| compound | space group | functional | result |
|---|---|---|---|
| cesium hexafluoroaurate | R$\bar{3}$m | DFT-HSE06 | volume of the unit cell (hexagonal axes, Z = 3) 474.2 Å³; volume per atom 19.76 Å³ |
| SnGe3 | P-4m2 | DFT-r2SCAN | volume of the unit cell 103.1 Å³; number of formula units Z 1; volume per atom 25.77 Å³ |
| Al$_2$Mn | P4/mmm | DFT-r2SCAN | volume of the unit cell 48.98 Å³; number of atoms in the cell 3 |
| Cu$_3$Ir$_2$Pt | P$\bar{6}$m2 | MACE-MPA-0 (machine-learned potential) | volume of the unit cell (Z = 1) 81.18 Å³ |